DFT results

derived from AMSET without the carriers' screening of phonons (r²SCAN's bands fitted to HSE06's, with spin-orbit coupling), and from the phonons' Boltzmann equation (r²SCAN) run on GeSe2 (I-42d) finished: peak figure of merit with electrons at 300 K for the calculated lattice = 0.0453